β-indium monoselenide; DFT-LDA; unit cell volume: 224.3 Å³; number of atoms in the cell: 8
inverse spinel magnesium gallate (space group Imma); r2SCAN meta-GGA; unit cell volume: 282.5 Å³; number of atoms in the cell: 28; volume per atom: 10.09 Å³